First-principles data

Crystal & Method & Specific interfacial energy [J/m2] \\
\hline
NiSi$_{2}$/Si (110) contact & r2SCAN & 0.88 \\
WNi$_{4}$/β-Ga$_{2}$O$_{3}$ (-201) contact & r2SCAN & 2.09 \\
Ta5B6 on BP(001) & r2SCAN & 1.37 \\
VAu$_{2}$/Ge (100) contact & r2SCAN & 0.71 \\
PtGe$_{2}$/3C-SiC (100) contact & r2SCAN & 0.82 \\
Er$_{3}$Si$_{5}$/In$_{2}$AsP (001) contact & r2SCAN & 0.28 \\
Ni$_{3}$Sn$_{4}$/InGaP$_{2}$ (110) contact & r2SCAN & 0.78 \\
Rh2Si on c-BN(001) & r2SCAN & 3.96 \\
Pd/In$_{2}$AsP (001) contact & r2SCAN & -1.49 \\
ScCu$_{2}$Ga/α-Ga$_{2}$O$_{3}$ (0001) contact & r2SCAN & -1.74 \\
Sc$_{5}$Sn$_{3}$/Ge (111) contact & r2SCAN & -0.10 \\
Eu on CdS(000-1) & r2SCAN & -5.72 \\
NbB$_{2}$/BeTe (001) contact & r2SCAN & 1.39 \\
CoSi$_{2}$/InGaP$_{2}$ (110) contact & r2SCAN & 1.43 \\
NbPt$_{2}$/AlGaAs$_{2}$ (001) contact & r2SCAN & 0.93 \\
Ti$_{2}$Pd$_{3}$/β-Ga$_{2}$O$_{3}$ (001) contact & r2SCAN & -1.22 \\